Calculated properties

DFT (r2SCAN) gives Ba2MoO5 [Pna2_1] a unit-cell volume (32 atoms) of 495.4 Å³. HISS+SOC gives Ba3BeN2Se [P4/mmm] a conventional cell volume of 177.2 Å³ and a number of formula units Z of 1. hybrid DFT (HSE06) predicts that CaCu2Si2N [I4/mmm] has a cell volume of 178.3 Å³ and a number of atoms in the cell of 12. hybrid DFT (HSE06) gives LiBiF4 [Pmmn] a unit cell volume (12 atoms) of 161.3 Å³. PBE+D3(BJ) predicts that InGaTe2 [P-6m2] has a unit-cell volume of 260.0 Å³, a number of formula units Z of 2 and a volume per atom of 32.49 Å³. DFT (PBEsol) predicts that TiSi3C4 [Amm2] has a cell volume (16 atoms) of 175.6 Å³. DFT (PBE) gives CaTiO2S [P4/mmm] a unit cell volume (Z = 1) of 75.10 Å³. MEAM (force field) gives CoPt3 [I4/mmm] a unit cell volume (Z = 2) of 114.7 Å³. DFT (r2SCAN) predicts that InAsO3 [R3m] has a volume of the conventional unit cell (hexagonal axes) of 233.7 Å³, a number of atoms in the cell of 15 and a volume per atom of 15.58 Å³. DFT (PBE) predicts that HfN [P63/mmc] has a unit cell volume (4 atoms) of 46.97 Å³. N12 predicts that Ga3Al2P3As2 [Imm2] has a volume of the conventional unit cell of 415.9 Å³ and a number of formula units Z of 2. DFT (r2SCAN) predicts that PaIrSi [F-43m] has a volume of the conventional unit cell of 257.6 Å³ and a number of atoms in the cell of 12. DFT (r2SCAN) predicts that TmZnIn [P6_3mc] has a unit cell volume (Z = 2) of 130.3 Å³. PET-OMat-S (machine-learned potential) predicts that Mn2GeMoO7 [Cm] has a cell volume V (22 atoms) of 302.4 Å³. DFT (PBEsol) predicts that Ta2CoIrGe2 [Pmc21] has a unit cell volume of 174.0 Å³, a number of formula units Z of 2 and a volume per atom of 14.50 Å³. B3LYP predicts that calcium zinc oxysulfide [P6_3mc] has a conventional cell volume of 144.2 Å³ and a number of formula units Z of 2. r2SCAN+rVV10 predicts that RbLiNbCl6 [P-31c] has a volume of the unit cell of 515.5 Å³ and a number of atoms in the cell of 18. r2SCAN+rVV10 gives Tl3Pu2HfSe6 [C2/m] a unit cell volume (24 atoms) of 680.4 Å³ and a volume per atom of 28.35 Å³. PBEsol+D3(BJ) predicts that La2AuSi [Amm2] has a volume of the unit cell of 197.9 Å³ and a number of atoms in the cell of 8. DFT (PBEsol) predicts that CuAu-ordered GaAlAs2 [P-4m2] has a volume of the unit cell of 91.07 Å³ and a number of formula units Z of 1. SCAN+rVV10 gives rhombohedral BiFeO3 [R3c] a unit cell volume (hexagonal axes, 30 atoms) of 366.5 Å³. r2SCAN+U gives Sr16V8O31 [P1] a cell volume V of 747.5 Å³, a number of atoms in the cell of 55 and a volume per atom of 13.59 Å³. r2SCAN+rVV10 gives HgZn2Se3 [Imm2] a volume of the unit cell (12 atoms) of 292.4 Å³. DFT (r2SCAN) gives SnSiO4 [I4_1/amd] a unit cell volume of 253.7 Å³ and a number of formula units Z of 4.